{"compound": "V3PdSb3", "space_group": "Cm, monoclinic", "method": "r2SCAN+rVV10", "magnetic moment per formula unit [μB]": 0.00}
{"compound": "Pu2O2ICl", "space_group": "P4mm, tetragonal", "method": "PBEsol", "remark": "another spin order may be lower", "magnetic moment per formula unit [μB]": 10.00}